DFT results

orthorhombic Sn₂IF₃ (C222₁)
functional: r²SCAN
Vzz(Sn): -16.1 ×10²¹ V/m²
(Vxx − Vyy)/Vzz at the Sn site: 0.17
Vzz(I): 10.3 ×10²¹ V/m²
(Vxx − Vyy)/Vzz at the I site: 0.45
absolute value of eQV_zz/h at the iodine nucleus: 172 MHz
frequency of the uppermost I NQR line: 49.8 MHz

Ca2SbH (P4/nmm)
functional: r²SCAN
ΔEf: -1.04 eV/atom